Computed values

Task: estimate the r2SCAN+rVV10 result for MnV2Te6 [C2/m].
Answer: elastic stiffness C46 11.7 GPa

Q: What does DFT (r2SCAN) give for YbPdTl [P-62m]?
A: The elastic stiffness C11 is 114 GPa, the elastic stiffness C12 is 65.6 GPa, the elastic stiffness C13 is 59.9 GPa, the elastic stiffness C33 is 81.8 GPa and the elastic stiffness C44 is 36.0 GPa.

Q: What does DFT (r2SCAN) give for Mg8In2Sn [C2/m]?
A: The elastic stiffness C11 is 72.1 GPa, the elastic stiffness C12 is 27.0 GPa, the elastic stiffness C13 is 36.5 GPa, the elastic stiffness C22 is 78.8 GPa, the elastic stiffness C23 is 28.0 GPa and the elastic stiffness C33 is 71.4 GPa.

Task: estimate the DFT (r2SCAN) result for Mn2GaV2Se8 [Imm2].
Answer: elastic stiffness C11 99.3 GPa, elastic stiffness C12 21.9 GPa, elastic stiffness C13 32.7 GPa, elastic stiffness C22 98.5 GPa, elastic stiffness C23 37.4 GPa and elastic stiffness C33 75.6 GPa